DFT results

Crystal & Space group & Theory & Result \\
\hline
CsLiO & #129 & optB86b-vdW & unit cell volume 106.4 Å³; number of atoms in the cell 6 \\
Sc₄Rh₈Zn₂CdGa & #139 & PBEsol & unit cell volume 477.3 Å³; number of atoms in the cell 32 \\
LuRu₃B₂ & #191 & r2SCAN & unit cell volume (Z = 1) 77.07 Å³; volume per atom 12.85 Å³ \\
MgZn2-type KNa₂ & - & PBEsol & unit cell volume (Z = 4) 560.8 Å³ \\
HfNbCN & #156 & PBEsol & unit cell volume 44.92 Å³; number of atoms in the cell 4 \\
Co₂AuCuN & #123 & SevenNet-0 (machine-learned potential) & unit cell volume 57.74 Å³; number of atoms in the cell 5 \\
Au₂CdZn₃AlGaS₈ & #1 & BLYP+D3 & unit cell volume 335.6 Å³; number of atoms in the cell 16 \\
NbCo₂NiSi₅ & #156 & PET-MAD-S 1.6 (machine-learned potential) & unit cell volume (Z = 1) 121.0 Å³ \\